First-principles data

PbThMo10Re2Se6S10 in P-1; r²SCAN; conventional cell volume: 586.5 Å³; number of formula units Z: 1; volume per atom: 19.55 Å³
CdZnTe2 in I-42d; Stillinger-Weber (force field); conventional cell volume: 497.0 Å³; number of formula units Z: 4
NiV2O6 in P42/mnm; r2SCAN+U; conventional cell volume: 176.2 Å³; number of formula units Z: 2
Y2GeI2 in R-3m; HSE06+D3; conventional cell volume (hexagonal axes): 463.9 Å³; number of formula units Z: 3
TiTaNbCo in F-43m; MACE-MPA-0 (machine-learned potential); conventional cell volume (16 atoms): 250.1 Å³
ordered Hf1.5Ti2.5CN2 in P1; r²SCAN; conventional cell volume (14 atoms): 168.6 Å³
Hf2Ti2VN5 in R-3m; GGA-PBE; conventional cell volume (hexagonal axes): 308.4 Å³; number of formula units Z: 3
PtAu4 in I4/m; MACE-MPA-0 (machine-learned potential); conventional cell volume (10 atoms): 174.7 Å³
rock-salt NaF; DFT-LDA; conventional cell volume (Z = 4): 91.90 Å³; volume per atom: 11.49 Å³
YMgAu in P-62m; r²SCAN; conventional cell volume (9 atoms): 203.8 Å³
ZrW in Fd-3m; GGA-PBEsol; conventional cell volume: 286.7 Å³; number of formula units Z: 8
MnCu2Al Heusler alloy in Fm-3m; GGA-PBEsol; conventional cell volume: 199.8 Å³; number of atoms in the cell: 16
Bi2SiS5 in P-1; r2SCAN+rVV10; conventional cell volume: 431.5 Å³; number of atoms in the cell: 16; volume per atom: 26.97 Å³
Ba2Sr3Ca in Amm2; HISS; conventional cell volume (Z = 2): 715.5 Å³; volume per atom: 59.62 Å³
Zr6C in P-31m; r2SCAN+SOC; conventional cell volume: 148.9 Å³; number of formula units Z: 1; volume per atom: 21.27 Å³
K2Ge2H4ICl in Pm; SevenNet-l3i5+D3(BJ) (machine-learned potential) (remark: doubtful: it relaxed to a cell whose proportions differ from the given one's by over 8%); conventional cell volume: 228.2 Å³; number of formula units Z: 1
RbSbF6 in R-3; r²SCAN; conventional cell volume (hexagonal axes, 24 atoms): 386.6 Å³
Zn2In2S5 in R3m; BEEF-vdW; conventional cell volume (hexagonal axes): 626.4 Å³; number of atoms in the cell: 27; volume per atom: 23.20 Å³
Ti3Fe2Ga in P4/mmm; GGA-PBEsol; conventional cell volume (Z = 1): 80.59 Å³
Ra2CoNbO6 in I4/mmm; r2SCAN+U; conventional cell volume: 280.0 Å³; number of atoms in the cell: 20
Cd2AlBiO6 in R3; vdW-DF-cx; conventional cell volume (hexagonal axes): 363.9 Å³; number of atoms in the cell: 30; volume per atom: 12.13 Å³
AlB2-type TiB2 in P6/mmm; r²SCAN; conventional cell volume: 25.53 Å³; number of atoms in the cell: 3; volume per atom: 8.510 Å³
Pb4S3Te in Cmmm; GGA-PBEsol; conventional cell volume: 441.3 Å³; number of formula units Z: 2; volume per atom: 27.58 Å³
WRu3Si4 in R3; mBEEF; conventional cell volume (hexagonal axes): 312.5 Å³; number of atoms in the cell: 24
Sr6IrRhC6P4N2 in Pm; r2SCAN+rVV10; conventional cell volume: 423.8 Å³; number of formula units Z: 1
ordered W0.25Mo0.75S0.75Te1.25 in Pm; rev-vdW-DF2; conventional cell volume (12 atoms): 275.7 Å³; volume per atom: 22.98 Å³
Cu3AgGa5 in I-4m2; PET-OMAD-S (machine-learned potential); conventional cell volume: 288.6 Å³; number of atoms in the cell: 18; volume per atom: 16.03 Å³
VSnO4 in I41md; AM05; conventional cell volume (Z = 4): 267.6 Å³
Y11W12SbO48 in P1; r2SCAN+U; conventional cell volume: 941.0 Å³; number of formula units Z: 1
Ba2RuRhGa6 in Immm; r²SCAN; conventional cell volume (20 atoms): 448.8 Å³; volume per atom: 22.44 Å³
body-centered cubic V; SCAN; conventional cell volume (2 atoms): 26.16 Å³
TiCoNi2 in Ama2; r²SCAN; conventional cell volume: 183.4 Å³; number of atoms in the cell: 16